Simulation summary

| Crystal | Symmetry | System | Theory | mh* (harmonic average over directions) [m_e] |
|---|---|---|---|---|
| C12H12S4 | P21/c | at 4 GPa | r2SCAN+D4 | 0.624 |